## TiTaRuCo5 [Pmm2]
PBEsol results
unit cell volume (8 atoms): 93.89 Å³
volume per atom: 11.74 Å³

## CdSeO3 [Pnma]
r2SCAN+rVV10 results
unit cell volume: 267.6 Å³
number of atoms in the cell: 20

## GaN (gallium nitride)
LDA results
conventional cell volume (Z = 2): 44.89 Å³
volume per atom: 11.22 Å³

## AgHg2BSe2S2 [Pmn21]
r2SCAN results
unit-cell volume: 359.1 Å³
number of formula units Z: 2

## FePdNi [Amm2]
PBEsol results
volume of the unit cell: 147.0 Å³
number of atoms in the cell: 12
volume per atom: 12.25 Å³

## Nb3S2 [I4/mmm]
r2SCAN+D4 results
unit cell volume: 175.5 Å³
number of formula units Z: 2

## ScSe3 [P21/m]
vdW-DF-cx results
unit-cell volume (Z = 2): 181.2 Å³

## BaTiO [P2]
r2SCAN results
volume of the conventional unit cell (60 atoms): 1815 Å³
volume per atom: 30.25 Å³

## Sc6Te3Se2S [C2/m]
r2SCAN results
unit cell volume: 537.8 Å³
number of formula units Z: 2
volume per atom: 22.41 Å³

## CsSbCl6 (cesium hexachloroantimonate) [R-3]
mBEEF results
volume of the conventional unit cell (hexagonal axes): 768.2 Å³
number of formula units Z: 3

## AgSbO3 (silver antimonate) [C2/m]
r2SCAN results
cell volume V: 282.8 Å³
number of formula units Z: 4
volume per atom: 14.14 Å³

## Y8Th3Co6Cd2 [Cm]
PBE results
unit-cell volume: 912.8 Å³
number of formula units Z: 2
volume per atom: 24.02 Å³

## La4O4TeSe2 [Amm2]
r2SCAN results
unit cell volume (Z = 2): 486.2 Å³

## SrIrSi [P4/nmm]
HSE06 results
volume of the conventional unit cell: 146.6 Å³
number of formula units Z: 2
volume per atom: 24.43 Å³

## Ag5PO4Te [P4/nmm]
PBEsol results
cell volume V: 347.2 Å³
number of atoms in the cell: 22
volume per atom: 15.78 Å³

## CuIn4 [C2/m]
r2SCAN results
remark: doubtful: it relaxed to a cell whose proportions differ from the given one's by over 8%
cell volume V: 231.3 Å³
number of atoms in the cell: 10